Computed values

Task: estimate the LDA+U result for a neutral Cu interstitial in Na6OTe2 [P-3m1] (27-atom cell) (remark: doubtful).
Answer: net spin moment of the cell 0.009 μB and largest spin moment on one atom 0.000 μB

Q: What does r2SCAN meta-GGA give for sodium on the strontium site in tetragonal TiSrO3 [I4/mcm, no. 140] (1 out of 8) (remark: doubtful: the moment doesn't fit the electron count, so bands are partly filled on this k-mesh)?
A: The net spin moment of the cell is 0.593 μB and the largest spin moment on one atom is 0.037 μB.